SnBr2 (tin(II) bromide) in P-3m1 by r2SCAN+rVV10 => unit cell volume 101.3 Å³, number of atoms in the cell 3